orthorhombic perovskite-structured CaTiO3 (001) covered by Rh (001) by r2SCAN+rVV10 → vertical distance across the interface 1.95 angstrom
monoclinic Ba2O8I3Br in C2 by r2SCAN meta-GGA → static k value 7.3
monoclinic InSbO4 in P21/c, p-type conduction by HSE06 + spin-orbit coupling → Seebeck coefficient at 300 K and a carrier concentration of 1e+18 cm⁻³ 574 μV K⁻¹, Seebeck coefficient at 300 K and a carrier concentration of 1e+19 cm⁻³ 376 μV K⁻¹, Seebeck coefficient at 300 K and a carrier concentration of 1e+20 cm⁻³ 191 μV K⁻¹, Seebeck coefficient at 300 K and a carrier concentration of 1e+21 cm⁻³ 68 μV K⁻¹
hexagonal InPdHf in P-62m by r2SCAN meta-GGA → mean atomic volume 19.1 A^3/atom